{"compound": "BaAu4Ga4", "space_group": "I4/m", "method": "r2SCAN", "highest vibration at Γ, without the longitudinal shift [cm⁻¹]": 218, "lowest optical vibration [cm⁻¹]": 29, "frequency of Ba in step with its own copies [cm⁻¹]": 66.2}